| Crystal | Symmetry | Method | Result |
|---|---|---|---|
| KCoF<sub>4</sub> | Cmcm | r2SCAN+U | electric field gradient V<sub>zz</sub> at K -1.48 ×10²¹ V/m²; asymmetry parameter η of the K EFG tensor 0.76; magnitude of the K quadrupole coupling constant 2.16 MHz; frequency of the uppermost K NQR line 1.18 MHz; electric field gradient V<sub>zz</sub> at Co 14.9 ×10²¹ V/m²; asymmetry parameter η of the Co EFG tensor 0.02 |
| MnNbCl<sub>6</sub> | C2/c | r2SCAN+U+rVV10 | electric field gradient V<sub>zz</sub> at Mn -2.05 ×10²¹ V/m²; asymmetry parameter η of the Mn EFG tensor 0.30; magnitude of the Mn quadrupole coupling constant 16.3 MHz; frequency of the uppermost Mn NQR line 4.82 MHz; electric field gradient V<sub>zz</sub> at Nb 11.4 ×10²¹ V/m²; asymmetry parameter η of the Nb EFG tensor 0.08 |